- cubic Fe₃Si (#223): r²SCAN plasma frequency 4.87 eV, rms Fermi velocity 5.21 ×10⁵ m/s, resistivity times mean free path 12.2 ×10⁻¹⁶ Ω m², spin polarisation of current 64 %